Ca₂AlSn₃Ge₄ (space group Cm)
functional: r2SCAN
remark: doubtful: the cell and its end members may not have kept one structure
excess enthalpy over a mechanical mixture of P3̄m1 CaAl₂Ge₂ and P3̄m1 CaSn₂Ge₂: 35.78 meV atom⁻¹